Calculated properties

Task: estimate the r2SCAN result for Ca2RuSn3 (space group P63/mmc).
Answer: solar absorptance at zero transmittance 44 %, luminous transmittance of a 10 nm thick film 15 %, width of the hyperbolic region 0.00 eV and average interband contribution to Im(ε) in the 800–2500 nm range 20

Q: What does r2SCAN give for Ca2PtCuN (space group P4/mmm)?
A: The solar absorptance at zero transmittance is 53 %, the luminous transmittance of a 10 nm thick film is 21 %, the width of the hyperbolic region is 0.00 eV and the average interband contribution to Im(ε) in the 800–2500 nm range is 12.